DFT results

Compound & Space group & Theory & Result \\
\hline
O$_6$Pb$_2$SnTi & P4mm & MACE-MPA-0 (machine-learned potential) & unit cell volume 135.7 Å³; number of atoms in the cell 10; volume per atom 13.57 Å³ \\
pyrope (Al$_2$Mg$_3$O$_{12}$Si$_3$) & - & vdW-DF2 & unit cell volume 1590 Å³; number of formula units Z 8 \\